amorphous silicon calcium oxynitride (Ca/(Si+Ca) = 0.15, N/(N+O) = 0.52) by r²SCAN+rVV10 (remark: a learned potential made the glass; this method failed its lab check; its conductivities tend to be low) => 100 K thermal conductivity by the Allen-Feldman (AF) method 0.448 W/m·K, 150 K thermal conductivity by the Allen-Feldman (AF) method 0.679 W/m·K, 200 K thermal conductivity by the Allen-Feldman (AF) method 0.849 W/m·K, 250 K thermal conductivity by the Allen-Feldman (AF) method 0.974 W/m·K, 400 K thermal conductivity by the Allen-Feldman (AF) method 1.20 W/m·K, 500 K thermal conductivity by the Allen-Feldman (AF) method 1.27 W/m·K
amorphous Ti30Ga29Ge21Si20 oxide by r²SCAN+rVV10 (remark: a learned potential made the glass; this method failed its lab check; its conductivities tend to be low) => 100 K thermal conductivity by the Allen-Feldman (AF) method 0.420 W/m·K, 150 K thermal conductivity by the Allen-Feldman (AF) method 0.559 W/m·K, 200 K thermal conductivity by the Allen-Feldman (AF) method 0.652 W/m·K, 250 K thermal conductivity by the Allen-Feldman (AF) method 0.718 W/m·K, 400 K thermal conductivity by the Allen-Feldman (AF) method 0.831 W/m·K, 500 K thermal conductivity by the Allen-Feldman (AF) method 0.869 W/m·K
amorphous La-doped SiO2 (9 cation % La) by r²SCAN+rVV10 (remark: a learned potential made the glass; the cells have voids; this method failed its lab check; its conductivities tend to be low) => 100 K thermal conductivity by the Allen-Feldman (AF) method 0.440 W/m·K, 150 K thermal conductivity by the Allen-Feldman (AF) method 0.607 W/m·K, 200 K thermal conductivity by the Allen-Feldman (AF) method 0.725 W/m·K, 250 K thermal conductivity by the Allen-Feldman (AF) method 0.811 W/m·K, 400 K thermal conductivity by the Allen-Feldman (AF) method 0.966 W/m·K, 500 K thermal conductivity by the Allen-Feldman (AF) method 1.02 W/m·K
amorphous silicon-nitrogen-hydrogen (72 at.% Si, 5 at.% N and 23 at.% H, density 2.195 g/cm³) by r²SCAN+rVV10 (remark: a learned potential made the glass; this method failed its lab check; its conductivities tend to be low) => 600 K thermal conductivity by the Allen-Feldman (AF) method 0.641 W/m·K
a-B0.67Ca0.33O1.34 by r²SCAN+rVV10 (remark: a learned potential made the glass; this method failed its lab check; its conductivities tend to be low) => 600 K thermal conductivity by the Allen-Feldman (AF) method 0.890 W/m·K
a-S0.67Se0.19Ge0.14 by r²SCAN+rVV10 (remark: a learned potential made the glass; this method failed its lab check; its conductivities tend to be low) => 600 K thermal conductivity by the Allen-Feldman (AF) method 0.138 W/m·K
a-Si-N-C (34 at.% N and 20 at.% C, balance Si, density 2.736 g/cm³) by r²SCAN+rVV10 (remark: a learned potential made the glass; the glass is under strong stress; this method failed its lab check; its conductivities tend to be low) => 100 K thermal conductivity by the Allen-Feldman (AF) method 0.512 W/m·K, 150 K thermal conductivity by the Allen-Feldman (AF) method 0.821 W/m·K, 200 K thermal conductivity by the Allen-Feldman (AF) method 1.05 W/m·K, 250 K thermal conductivity by the Allen-Feldman (AF) method 1.22 W/m·K, 400 K thermal conductivity by the Allen-Feldman (AF) method 1.51 W/m·K, 500 K thermal conductivity by the Allen-Feldman (AF) method 1.60 W/m·K
a-Si0.69Ti0.13B0.11Al0.07O1.91 by r²SCAN+rVV10 (remark: a learned potential made the glass; this method failed its lab check; its conductivities tend to be low) => 100 K thermal conductivity by the Allen-Feldman (AF) method 0.434 W/m·K, 150 K thermal conductivity by the Allen-Feldman (AF) method 0.598 W/m·K, 200 K thermal conductivity by the Allen-Feldman (AF) method 0.712 W/m·K, 250 K thermal conductivity by the Allen-Feldman (AF) method 0.795 W/m·K, 400 K thermal conductivity by the Allen-Feldman (AF) method 0.945 W/m·K, 500 K thermal conductivity by the Allen-Feldman (AF) method 1.00 W/m·K
a-Al0.82Zr0.18O1.59 by r²SCAN+rVV10 (remark: a learned potential made the glass; this method failed its lab check; its conductivities tend to be low) => 100 K thermal conductivity by the Allen-Feldman (AF) method 0.513 W/m·K, 150 K thermal conductivity by the Allen-Feldman (AF) method 0.812 W/m·K, 200 K thermal conductivity by the Allen-Feldman (AF) method 1.05 W/m·K, 250 K thermal conductivity by the Allen-Feldman (AF) method 1.22 W/m·K, 400 K thermal conductivity by the Allen-Feldman (AF) method 1.52 W/m·K, 500 K thermal conductivity by the Allen-Feldman (AF) method 1.61 W/m·K
amorphous boron-carbon-hydrogen (35 at.% B, 56 at.% C and 9 at.% H, density 2.450 g/cm³) by r²SCAN+rVV10 (remark: a learned potential made the glass; this method failed its lab check; its conductivities tend to be low) => 100 K thermal conductivity by the Allen-Feldman (AF) method 0.438 W/m·K, 150 K thermal conductivity by the Allen-Feldman (AF) method 0.805 W/m·K, 200 K thermal conductivity by the Allen-Feldman (AF) method 1.16 W/m·K, 250 K thermal conductivity by the Allen-Feldman (AF) method 1.48 W/m·K, 400 K thermal conductivity by the Allen-Feldman (AF) method 2.11 W/m·K, 500 K thermal conductivity by the Allen-Feldman (AF) method 2.35 W/m·K
amorphous La-doped SiO2 (10 cation % La) by r²SCAN+rVV10 (remark: a learned potential made the glass; the cells have voids; this method failed its lab check; its conductivities tend to be low) => 100 K thermal conductivity by the Allen-Feldman (AF) method 0.429 W/m·K, 150 K thermal conductivity by the Allen-Feldman (AF) method 0.590 W/m·K, 200 K thermal conductivity by the Allen-Feldman (AF) method 0.704 W/m·K, 250 K thermal conductivity by the Allen-Feldman (AF) method 0.787 W/m·K, 400 K thermal conductivity by the Allen-Feldman (AF) method 0.937 W/m·K, 500 K thermal conductivity by the Allen-Feldman (AF) method 0.993 W/m·K
a-Y0.39Hf0.31Al0.3O1.65 by r²SCAN+rVV10 (remark: a learned potential made the glass; this method failed its lab check; its conductivities tend to be low) => 600 K thermal conductivity by the Allen-Feldman (AF) method 1.02 W/m·K
a-ZnSnInOx (Zn:Sn:In = 64:31:5) by r²SCAN+rVV10 (remark: a learned potential made the glass; this method failed its lab check; its conductivities tend to be low) => 600 K thermal conductivity by the Allen-Feldman (AF) method 0.894 W/m·K
amorphous C80H15B5 at 1.950 g/cm³ by r²SCAN+rVV10 (remark: a learned potential made the glass; this method failed its lab check; its conductivities tend to be low) => 100 K thermal conductivity by the Allen-Feldman (AF) method 0.399 W/m·K, 150 K thermal conductivity by the Allen-Feldman (AF) method 0.688 W/m·K, 200 K thermal conductivity by the Allen-Feldman (AF) method 0.963 W/m·K, 250 K thermal conductivity by the Allen-Feldman (AF) method 1.21 W/m·K, 400 K thermal conductivity by the Allen-Feldman (AF) method 1.72 W/m·K, 500 K thermal conductivity by the Allen-Feldman (AF) method 1.93 W/m·K
a-Se-Ge-P (30 at.% Ge and 10 at.% P, balance Se) by r²SCAN+rVV10 (remark: a learned potential made the glass; this method failed its lab check; its conductivities tend to be low) => 100 K thermal conductivity by the Allen-Feldman (AF) method 0.137 W/m·K, 150 K thermal conductivity by the Allen-Feldman (AF) method 0.147 W/m·K, 200 K thermal conductivity by the Allen-Feldman (AF) method 0.152 W/m·K, 250 K thermal conductivity by the Allen-Feldman (AF) method 0.154 W/m·K, 400 K thermal conductivity by the Allen-Feldman (AF) method 0.157 W/m·K, 500 K thermal conductivity by the Allen-Feldman (AF) method 0.158 W/m·K
amorphous Al54Ca30Si16 oxynitride with 38% N by r²SCAN+rVV10 (remark: a learned potential made the glass; this method failed its lab check; its conductivities tend to be low) => 100 K thermal conductivity by the Allen-Feldman (AF) method 0.487 W/m·K, 150 K thermal conductivity by the Allen-Feldman (AF) method 0.720 W/m·K, 200 K thermal conductivity by the Allen-Feldman (AF) method 0.884 W/m·K, 250 K thermal conductivity by the Allen-Feldman (AF) method 1.00 W/m·K, 400 K thermal conductivity by the Allen-Feldman (AF) method 1.19 W/m·K, 500 K thermal conductivity by the Allen-Feldman (AF) method 1.25 W/m·K
amorphous B54N46 at 2.716 g/cm³ by r²SCAN+rVV10 (remark: a learned potential made the glass; this method failed its lab check; its conductivities tend to be low) => 600 K thermal conductivity by the Allen-Feldman (AF) method 2.83 W/m·K
a-Hf0.56La0.35Si0.09O1.82 by r²SCAN+rVV10 (remark: a learned potential made the glass; this method failed its lab check; its conductivities tend to be low) => 100 K thermal conductivity by the Allen-Feldman (AF) method 0.397 W/m·K, 150 K thermal conductivity by the Allen-Feldman (AF) method 0.532 W/m·K, 200 K thermal conductivity by the Allen-Feldman (AF) method 0.630 W/m·K, 250 K thermal conductivity by the Allen-Feldman (AF) method 0.698 W/m·K, 400 K thermal conductivity by the Allen-Feldman (AF) method 0.804 W/m·K, 500 K thermal conductivity by the Allen-Feldman (AF) method 0.835 W/m·K
a-In0.62Hf0.3Sn0.08O1.69 by r²SCAN+rVV10 (remark: a learned potential made the glass; this method failed its lab check; its conductivities tend to be low) => 100 K thermal conductivity by the Allen-Feldman (AF) method 0.443 W/m·K, 150 K thermal conductivity by the Allen-Feldman (AF) method 0.593 W/m·K, 200 K thermal conductivity by the Allen-Feldman (AF) method 0.700 W/m·K, 250 K thermal conductivity by the Allen-Feldman (AF) method 0.774 W/m·K, 400 K thermal conductivity by the Allen-Feldman (AF) method 0.888 W/m·K, 500 K thermal conductivity by the Allen-Feldman (AF) method 0.921 W/m·K
a-Te0.39Ge0.3Sb0.19Sn0.12 by r²SCAN+rVV10 (remark: a learned potential made the glass; this method failed its lab check; its conductivities tend to be low) => 600 K thermal conductivity by the Allen-Feldman (AF) method 0.164 W/m·K
a-Si0.63Y0.25Al0.12O1.81 by r²SCAN+rVV10 (remark: a learned potential made the glass; this method failed its lab check; its conductivities tend to be low) => 600 K thermal conductivity by the Allen-Feldman (AF) method 0.924 W/m·K
a-Zr0.37Hf0.27Ti0.19La0.17O1.92 by r²SCAN+rVV10 (remark: a learned potential made the glass; this method failed its lab check; its conductivities tend to be low) => 100 K thermal conductivity by the Allen-Feldman (AF) method 0.420 W/m·K, 150 K thermal conductivity by the Allen-Feldman (AF) method 0.592 W/m·K, 200 K thermal conductivity by the Allen-Feldman (AF) method 0.719 W/m·K, 250 K thermal conductivity by the Allen-Feldman (AF) method 0.809 W/m·K, 400 K thermal conductivity by the Allen-Feldman (AF) method 0.951 W/m·K, 500 K thermal conductivity by the Allen-Feldman (AF) method 0.994 W/m·K
a-La0.4Hf0.33Al0.27O1.66 by r²SCAN+rVV10 (remark: a learned potential made the glass; this method failed its lab check; its conductivities tend to be low) => 600 K thermal conductivity by the Allen-Feldman (AF) method 0.879 W/m·K
amorphous Ge10Te60Se30 by r²SCAN+rVV10 (remark: a learned potential made the glass; this method failed its lab check; its conductivities tend to be low) => 100 K thermal conductivity by the Allen-Feldman (AF) method 0.124 W/m·K, 150 K thermal conductivity by the Allen-Feldman (AF) method 0.128 W/m·K, 200 K thermal conductivity by the Allen-Feldman (AF) method 0.130 W/m·K, 250 K thermal conductivity by the Allen-Feldman (AF) method 0.131 W/m·K, 400 K thermal conductivity by the Allen-Feldman (AF) method 0.132 W/m·K, 500 K thermal conductivity by the Allen-Feldman (AF) method 0.132 W/m·K
amorphous Si9Se91 by r²SCAN+rVV10 (remark: a learned potential made the glass; this method failed its lab check; its conductivities tend to be low) => 100 K thermal conductivity by the Allen-Feldman (AF) method 0.123 W/m·K, 150 K thermal conductivity by the Allen-Feldman (AF) method 0.129 W/m·K, 200 K thermal conductivity by the Allen-Feldman (AF) method 0.131 W/m·K, 250 K thermal conductivity by the Allen-Feldman (AF) method 0.132 W/m·K, 400 K thermal conductivity by the Allen-Feldman (AF) method 0.134 W/m·K, 500 K thermal conductivity by the Allen-Feldman (AF) method 0.134 W/m·K
amorphous Ti83Pb17 oxide by r²SCAN+rVV10 (remark: a learned potential made the glass; this method failed its lab check; its conductivities tend to be low) => 100 K thermal conductivity by the Allen-Feldman (AF) method 0.433 W/m·K, 150 K thermal conductivity by the Allen-Feldman (AF) method 0.638 W/m·K, 200 K thermal conductivity by the Allen-Feldman (AF) method 0.786 W/m·K, 250 K thermal conductivity by the Allen-Feldman (AF) method 0.891 W/m·K, 400 K thermal conductivity by the Allen-Feldman (AF) method 1.06 W/m·K, 500 K thermal conductivity by the Allen-Feldman (AF) method 1.11 W/m·K
a-Hf0.58Si0.25Nb0.17O2.08 by r²SCAN+rVV10 (remark: a learned potential made the glass; this method failed its lab check; its conductivities tend to be low) => 600 K thermal conductivity by the Allen-Feldman (AF) method 0.821 W/m·K
amorphous silicon calcium oxynitride (Ca/(Si+Ca) = 0.06, N/(N+O) = 0.52) by r²SCAN+rVV10 (remark: a learned potential made the glass; this method failed its lab check; its conductivities tend to be low) => 600 K thermal conductivity by the Allen-Feldman (AF) method 1.45 W/m·K
a-Zn0.55Sn0.3Ga0.15O1.38 by r²SCAN+rVV10 (remark: a learned potential made the glass; this method failed its lab check; its conductivities tend to be low) => 100 K thermal conductivity by the Allen-Feldman (AF) method 0.450 W/m·K, 150 K thermal conductivity by the Allen-Feldman (AF) method 0.588 W/m·K, 200 K thermal conductivity by the Allen-Feldman (AF) method 0.681 W/m·K, 250 K thermal conductivity by the Allen-Feldman (AF) method 0.745 W/m·K, 400 K thermal conductivity by the Allen-Feldman (AF) method 0.842 W/m·K, 500 K thermal conductivity by the Allen-Feldman (AF) method 0.871 W/m·K
amorphous silicon zirconium oxynitride (Zr/(Si+Zr) = 0.24, N/(N+O) = 0.25) by r²SCAN+rVV10 (remark: a learned potential made the glass; this method failed its lab check; its conductivities tend to be low) => 100 K thermal conductivity by the Allen-Feldman (AF) method 0.389 W/m·K, 150 K thermal conductivity by the Allen-Feldman (AF) method 0.550 W/m·K, 200 K thermal conductivity by the Allen-Feldman (AF) method 0.665 W/m·K, 250 K thermal conductivity by the Allen-Feldman (AF) method 0.750 W/m·K, 400 K thermal conductivity by the Allen-Feldman (AF) method 0.906 W/m·K, 500 K thermal conductivity by the Allen-Feldman (AF) method 0.963 W/m·K
amorphous C60H40 at 2.467 g/cm³ by r²SCAN+rVV10 (remark: a learned potential made the glass; the glass is under strong stress; this method failed its lab check; its conductivities tend to be low) => 100 K thermal conductivity by the Allen-Feldman (AF) method 0.409 W/m·K, 150 K thermal conductivity by the Allen-Feldman (AF) method 0.741 W/m·K, 200 K thermal conductivity by the Allen-Feldman (AF) method 1.06 W/m·K, 250 K thermal conductivity by the Allen-Feldman (AF) method 1.34 W/m·K, 400 K thermal conductivity by the Allen-Feldman (AF) method 1.96 W/m·K, 500 K thermal conductivity by the Allen-Feldman (AF) method 2.22 W/m·K
a-In0.92Mg0.08O1.46 by r²SCAN+rVV10 (remark: a learned potential made the glass; this method failed its lab check; its conductivities tend to be low) => 100 K thermal conductivity by the Allen-Feldman (AF) method 0.449 W/m·K, 150 K thermal conductivity by the Allen-Feldman (AF) method 0.593 W/m·K, 200 K thermal conductivity by the Allen-Feldman (AF) method 0.692 W/m·K, 250 K thermal conductivity by the Allen-Feldman (AF) method 0.760 W/m·K, 400 K thermal conductivity by the Allen-Feldman (AF) method 0.860 W/m·K, 500 K thermal conductivity by the Allen-Feldman (AF) method 0.890 W/m·K